Computed values

r2SCAN meta-GGA gives CsTaP2O8 (C2/m) a volume of 16.9 Å3/atom.

r2SCAN+rVV10 gives Cs2SnI4Br2 (I4/mmm) a ΔH_f of -1.20 eV atom⁻¹.